K4Sr4PtTi3Ru4O24 (space group P-43m) | DFT-r2SCAN | heat of formation -2.2 eV/atom